First-principles data

[DFT-r2SCAN] orthorhombic LaHfTaO6 [P2_12_12_1]: magnetic moment per formula unit = 0.00 μB
[DFT-r2SCAN] tetragonal LaCoGe2Si [I4mm]: magnetic moment per formula unit = 0.00 μB
[r2SCAN0] triclinic ZnPd7BrF15 [P1] (remark: the magnetic order is undecided): magnetic moment per formula unit = 2.00 μB
[DFT-PBEsol] Ti6MoCo5 [Immm]: magnetic moment per formula unit = 2.02 μB